GdCCl (No. 12); r²SCAN+rVV10; energy above the convex hull 0.0 meV atom⁻¹; atomization energy per atom 5.94 eV/atom; DOS at E<sub>F</sub> 0.25 per eV per atom; γ<sub>band</sub> 1.80 mJ/(mol K²); density 5.58 g/cm³
ScAuGa (No. 62); DFT (r2SCAN); energy above the convex hull 0.0 meV atom⁻¹; atomization energy per atom 4.23 eV/atom; DOS at E<sub>F</sub> 0.38 per eV per atom; γ<sub>band</sub> 2.67 mJ/(mol K²); density 9.43 g/cm³; formation energy per atom including spin-orbit coupling -0.835 eV/atom
BaCaPdAg (No. 160); DFT (r2SCAN); energy above the convex hull 79 meV atom⁻¹; atomization energy per atom 3.17 eV/atom; DOS at E<sub>F</sub> 0.45 per eV per atom; γ<sub>band</sub> 4.20 mJ/(mol K²); density 5.42 g/cm³
SrSc<sub>2</sub>In<sub>3</sub> (No. 123); DFT (r2SCAN); energy above the convex hull 54 meV atom⁻¹; atomization energy per atom 3.35 eV/atom; DOS at E<sub>F</sub> 0.65 per eV per atom; γ<sub>band</sub> 9.24 mJ/(mol K²); density 5.66 g/cm³
Y<sub>3</sub>Pt<sub>2</sub>Zn (No. 123); DFT (r2SCAN); energy above the convex hull 47 meV atom⁻¹; atomization energy per atom 5.19 eV/atom; DOS at E<sub>F</sub> 0.54 per eV per atom; γ<sub>band</sub> 7.62 mJ/(mol K²); density 9.29 g/cm³; formation energy per atom including spin-orbit coupling -0.972 eV/atom
Tl2InPaTe4 (P2/m); r²SCAN+rVV10; energy above the convex hull 49 meV atom⁻¹; atomization energy per atom 3.64 eV/atom; DOS at E<sub>F</sub> 0.35 per eV per atom; γ<sub>band</sub> 6.48 mJ/(mol K²); density 7.67 g/cm³; formation energy per atom including spin-orbit coupling -0.584 eV/atom
Ti<sub>2</sub>Cr<sub>4</sub>C<sub>3</sub>As<sub>3</sub> (No. 15); DFT (r2SCAN); energy above the convex hull 101 meV atom⁻¹; atomization energy per atom 4.99 eV/atom; DOS at E<sub>F</sub> 0.33 per eV per atom; γ<sub>band</sub> 9.2 mJ/(mol K²); density 6.38 g/cm³
Sc<sub>3</sub>In<sub>2</sub> (No. 166); DFT (r2SCAN); energy above the convex hull 48 meV atom⁻¹; atomization energy per atom 3.84 eV/atom; DOS at E<sub>F</sub> 0.86 per eV per atom; γ<sub>band</sub> 10.15 mJ/(mol K²); density 5.28 g/cm³
Rb<sub>2</sub>AgHgF<sub>6</sub> (No. 225); DFT (r2SCAN); energy above the convex hull 24 meV atom⁻¹; atomization energy per atom 3.11 eV/atom; DOS at E<sub>F</sub> 0.22 per eV per atom; γ<sub>band</sub> 5.3 mJ/(mol K²); density 5.60 g/cm³; formation energy per atom including spin-orbit coupling -2.094 eV/atom
Sr<sub>3</sub>PdAu<sub>3</sub> (No. 12); DFT (r2SCAN); energy above the convex hull 14 meV atom⁻¹; atomization energy per atom 3.59 eV/atom; DOS at E<sub>F</sub> 0.37 per eV per atom; γ<sub>band</sub> 6.16 mJ/(mol K²); density 8.28 g/cm³; formation energy per atom including spin-orbit coupling -0.764 eV/atom
Pd<sub>8</sub>InGa<sub>2</sub> (No. 71); DFT (r2SCAN); energy above the convex hull 36 meV atom⁻¹; atomization energy per atom 4.23 eV/atom; DOS at E<sub>F</sub> 0.30 per eV per atom; γ<sub>band</sub> 7.8 mJ/(mol K²); density 10.75 g/cm³
Sc<sub>3</sub>Cu<sub>2</sub>Cd (No. 123); DFT (r2SCAN); energy above the convex hull 2 meV atom⁻¹; atomization energy per atom 3.78 eV/atom; DOS at E<sub>F</sub> 0.64 per eV per atom; γ<sub>band</sub> 9.06 mJ/(mol K²); density 5.58 g/cm³